| Crystal | Space group | Functional | Remark | Result |
|---|---|---|---|---|
| rhombohedral Hf₂WCr₃ | R3̄m | r2SCAN | - | net moment 0.03 μB/formula unit |
| Cu2BeSiTe4 | I-4 | r2SCAN | - | total magnetic moment 0.00 μB/formula unit |
| Ba2SrFeN3 | P21/m | r2SCAN | - | magnetic moment 0.00 μB/formula unit |
| SrFeP | P4/nmm | r²SCAN+rVV10 | - | net moment per formula unit 0.00 μB |
| tetragonal IrPdCo₂Si₂ | P4mm | PBEsol+SOC | another spin order may be lower | magnetic moment 1.13 μB per formula unit |
| tetragonal ZrTiV₂Pd₁₂ | I4/mmm | PBEsol | another spin order may be lower | magnetic moment 2.68 μB/formula unit |
| cubic CuCr₅Se₈ | F4̄3m | LAK | - | magnetic moment 15.00 μB/formula unit |
| BaCoSbO5 | C2/c | r²SCAN+U | - | net moment per formula unit 0.00 μB |
| orthorhombic YCoZn₂ | Cmcm | r2SCAN | - | total magnetic moment per formula unit 0.00 μB |
| cubic Mg₃Au | Pm3̄n | r2SCAN | - | net moment 0.00 μB per formula unit |
| NaCr(SO4)2 | P-3 | r²SCAN+U | - | net moment per formula unit 3.0 μB |
| Pd2Si | P-62m | MS2 | - | net moment per formula unit 0.00 μB |